Simulation summary

Hg3Sb (space group Pmmm) by PET-OMat-S (machine-learned potential) (remark: doubtful: it relaxed to a cell whose proportions differ from the given one's by over 8%) => unit cell volume 108.8 Å³, number of atoms in the cell 4, volume per atom 27.19 Å³
RuMn5Ti6 (space group Immm) by r²SCAN => volume of the unit cell (24 atoms) 335.3 Å³, volume per atom 13.97 Å³
CrZrSi4C6 (space group Pmm2) by PBEsol => volume of the unit cell 134.3 Å³, number of atoms in the cell 12
IrNaCs2F6 (space group Fm-3m) by r²SCAN+rVV10 => unit cell volume 652.4 Å³, number of atoms in the cell 40
Mg3ZnO4 (space group Pm-3m) by PET-OMat-S (machine-learned potential) => unit cell volume (8 atoms) 78.31 Å³, volume per atom 9.789 Å³
HgInI (space group F-43m) by SevenNet-l3i5 (machine-learned potential) => volume of the conventional unit cell 540.8 Å³, number of formula units Z 4
RbKBF5 (space group P3m1) by PBEsol => unit cell volume 127.8 Å³, number of atoms in the cell 8, volume per atom 15.97 Å³
Y2Ti2O7 (space group C2/m) by r²SCAN => volume of the conventional unit cell 324.3 Å³, number of formula units Z 2, volume per atom 14.74 Å³
Fe2Sr4O7 (space group Cmce) by PBE+U => conventional cell volume (52 atoms) 773.8 Å³, volume per atom 14.88 Å³
Ti2SrBa2O7 (space group I4/mmm) by r²SCAN+rVV10 => unit-cell volume 329.3 Å³, number of formula units Z 2
wurtzite aluminum monophosphide (space group P63mc) by MACE-MPA-0 (machine-learned potential) => unit cell volume 83.18 Å³, number of atoms in the cell 4
AlGa4BAs4Sb2 (space group Cm) by SevenNet-l3i5 (machine-learned potential) => volume of the conventional unit cell (24 atoms) 568.7 Å³
In2Co3O8 (space group C2/m) by PET-OMat-S (machine-learned potential) => volume of the conventional unit cell 279.4 Å³, number of formula units Z 2
Ba5PBr5 (space group C2/m) by r²SCAN+rVV10 => unit cell volume (Z = 2) 832.7 Å³
CuAgLiCl4 (space group Imma) by r²SCAN => volume of the conventional unit cell (28 atoms) 591.4 Å³
PbSnSr8O12 (space group R-3) by r²SCAN => unit-cell volume (hexagonal axes, Z = 3) 1046 Å³
Ge2ScSbSe5 (space group R3m) by rVV10 => unit cell volume (hexagonal axes) 706.3 Å³, number of atoms in the cell 27
AlPd3 (space group I4/mmm) by r²SCAN-L => conventional cell volume (Z = 2) 118.6 Å³
GaInSe2 (space group I222) by PET-MAD-S 1.6 (machine-learned potential) => unit cell volume (16 atoms) 417.6 Å³
CrIrO4 (space group Cmmm) by r²SCAN => volume of the conventional unit cell (12 atoms) 121.6 Å³, volume per atom 10.13 Å³
barium iron molybdenum oxide (space group I4/mmm) by r²SCAN+U => volume of the conventional unit cell (Z = 2) 270.0 Å³
Ti2NbAl5 (space group Pmm2) by PBEsol => conventional cell volume (Z = 1) 125.9 Å³
Co9Se8 (space group Fm-3m) by r²SCAN => volume of the conventional unit cell 1132 Å³, number of formula units Z 4, volume per atom 16.64 Å³
CdCu2SiS2Te2 (space group C2) by MACE-MPA-0 (machine-learned potential) => cell volume 385.3 Å³, number of atoms in the cell 16